PET-OMat-S (machine-learned potential) run on Zr4RhGa (I422) finished: unit-cell volume (Z = 2) = 240.5 Å³
DFT (PBEsol) run on Mo3AlC2 (P63/mmc) finished: unit-cell volume (Z = 2) = 146.6 Å³
DFT-LDA run on CdBeSSe (P3m1) finished: unit-cell volume (4 atoms) = 79.83 Å³
r2SCAN meta-GGA run on simple hexagonal Ge finished: unit-cell volume (1 atom) = 18.68 Å³